| Crystal | Symmetry | Theory | Result |
|---|---|---|---|
| InGaBi₂ | I4̄2d, tetragonal | r2SCAN | volume of the conventional unit cell 562.4 Å³; number of atoms in the cell 16 |
| CuAgBr₂ | P4̄m2, tetragonal | vdW-DF-cx | unit-cell volume (Z = 1) 103.9 Å³ |
| CdSn₂O₂Br₂ | C2/m, monoclinic | LDA | volume of the unit cell (14 atoms) 298.7 Å³ |
| CdI2-type FeBr2 | P-3m1 | rev-vdW-DF2 | volume of the conventional unit cell 72.83 Å³; number of formula units Z 1 |
| YZr4O3N3I4 | Pmm2 | r²SCAN+rVV10 | conventional cell volume 324.4 Å³; number of atoms in the cell 15 |
| BaNi₃ | P6₃/mmc, hexagonal | r2SCAN | volume of the unit cell 153.6 Å³; number of atoms in the cell 8; volume per atom 19.20 Å³ |
| Pb₃Si₂C₃ | Fmm2, orthorhombic | OFR2 | unit-cell volume 617.0 Å³; number of formula units Z 4 |
| Al₂Ni | I4₁/amd, tetragonal | SG4 | unit cell volume (Z = 4) 166.6 Å³ |
| AgCuP2O6 | C2/c | r2SCAN | cell volume V (40 atoms) 518.8 Å³ |
| Al4SeS3 | P3m1 | PET-OMat-S+D3(BJ) (machine-learned potential) | unit cell volume 177.5 Å³; number of atoms in the cell 8; volume per atom 22.18 Å³ |
| Ba₄Ni₂Ga₂O₉ | Fmmm, orthorhombic | PBE+U | cell volume V 1052 Å³; number of formula units Z 4; volume per atom 15.47 Å³ |
| cubic NiAs₂ | - | PET-OMat-S (machine-learned potential) | conventional cell volume (Z = 4) 194.0 Å³ |